Q: What does r2SCAN+rVV10 with HSE06 band edges give for hexagonal molybdenum disulfide (0001) grown on AlWO4(20-1)?
A: The band offset VBM(MoS2) − VBM(AlWO4) is 1.68 eV and the band offset CBM(MoS2) − CBM(AlWO4) is 0.79 eV.

Q: What does r2SCAN+rVV10 with HSE06 band edges give for cadmium telluride (111)B grown on lithium oxide (111)?
A: The band offset VBM(CdTe) − VBM(Li2O) is 0.64 eV and the band offset CBM(CdTe) − CBM(Li2O) is -4.73 eV.